{"formula": "hexagonal BiGaMg14", "sg": "P-6m2", "xc": "DFT-r2SCAN", "energy of formation [eV per atom]": -0.03}